monoclinic BaPd(PO4)2 (C2/m, no. 12), H interstitial
functional: r²SCAN with HSE06 band edges
remark: further charges may be stable
photoluminescence linewidth at room temperature for recombination of a valence-band hole with the defect in charge state 0: 0.58 eV